{"formula": "CuPt-ordered InGaP2", "sg": "R3m", "xc": "r2SCAN", "Raman shift Δν̃ of the most intense peak [1/cm]": 313, "% of total integrated Raman intensity in the dominant peak": 28, "scattering efficiency of the strongest Raman line [×10⁻⁹ per cm per sr]": 640, "total Raman scattering efficiency S [×10⁻⁹ per cm per sr]": 2300, "isotropic average of the electronic dielectric tensor": 9.71}
{"formula": "La2O2Se (lanthanum oxyselenide)", "sg": "P-3m1, No. 164", "xc": "r2SCAN", "Raman shift Δν̃ of the most intense peak [1/cm]": 332, "% of total integrated Raman intensity in the dominant peak": 46, "scattering efficiency of the strongest Raman line [×10⁻⁹ per cm per sr]": 280, "total Raman scattering efficiency S [×10⁻⁹ per cm per sr]": 600, "isotropic average of the electronic dielectric tensor": 5.16}